Calculated properties

| Compound | Symmetry | Functional | Remark | Result | experiment |
|---|---|---|---|---|---|
| Rb2NaSbCl6 | Fm-3m | r2SCAN+rVV10 | - | energy above the convex hull 29 meV/atom; E$_{coh}$ per atom 3.15 eV per atom; density ρ 2.96 g cm⁻³; E$_{form}$ (SOC) -1.797 eV per atom | - |
| orthorhombic CsDySiS$_{4}$ | P2$_{1}$2$_{1}$2$_{1}$ | r2SCAN+rVV10 | 4f levels left out | energy above the convex hull 0.0 meV/atom; density ρ 4.07 g cm⁻³ | CsDySiS4 (orthorhombic): density = 4.012 g/cm³ (X-ray density) |
| rhombohedral Sn$_{3}$TeS$_{8}$ | R$\bar{3}$m | r2SCAN+rVV10 | - | energy above the convex hull 34 meV/atom; E$_{coh}$ per atom 3.48 eV per atom; density ρ 4.32 g cm⁻³; E$_{form}$ (SOC) -0.349 eV per atom | - |
| β-beryllium dichloride | - | r2SCAN | - | energy above the convex hull 0.0 meV/atom; E$_{coh}$ per atom 3.78 eV per atom; density ρ 2.00 g cm⁻³ | BeCl2 (phase not stated): cohesive energy = 1058.1 kJ/mol (298 K, enthalpy of atomisation at 298.15 K); BeCl2 (α): density = 1.9 g/cm³ |
| US₂Cl₂ | C2/m | r2SCAN+rVV10 | - | energy above the convex hull 0.0 meV/atom; E$_{coh}$ per atom 4.63 eV per atom; density ρ 4.66 g cm⁻³; E$_{form}$ (SOC) -1.666 eV per atom | - |
| Cs2TlPu3O12 | C2/m | r2SCAN+U | - | energy above the convex hull 44 meV/atom; density ρ 7.12 g cm⁻³ | - |
| K3YV2O8 | P-3m1 | r2SCAN | - | energy above the convex hull 6 meV/atom; E$_{coh}$ per atom 5.57 eV per atom; density ρ 3.17 g cm⁻³ | - |
| tetragonal PaBr$_{4}$F | I4/m | r2SCAN+rVV10 | - | energy above the convex hull 15 meV/atom; E$_{coh}$ per atom 4.32 eV per atom; density ρ 4.86 g cm⁻³; E$_{form}$ (SOC) -2.059 eV per atom | - |
| triclinic Sr$_{6}$Co$_{3}$ScO$_{12}$ | P1 | r2SCAN+U | - | energy above the convex hull 1 meV/atom; density ρ 5.52 g cm⁻³ | - |
| orthorhombic FrNaHgSe$_{2}$ | Cmme | r2SCAN+rVV10 | - | energy above the convex hull 0.0 meV/atom; density ρ 6.04 g cm⁻³; E$_{form}$ (SOC) -0.991 eV per atom | - |
| Ba4Ru2WO12 | R3m | r2SCAN | - | energy above the convex hull 0.0 meV/atom; E$_{coh}$ per atom 5.69 eV per atom; density ρ 7.12 g cm⁻³; E$_{form}$ (SOC) -2.387 eV per atom | - |
| orthorhombic Tl$_{5}$AgI$_{4}$Br$_{2}$ | Amm2 | r2SCAN+rVV10 | - | energy above the convex hull 94 meV/atom; E$_{coh}$ per atom 2.62 eV per atom; density ρ 6.11 g cm⁻³; E$_{form}$ (SOC) -0.568 eV per atom | - |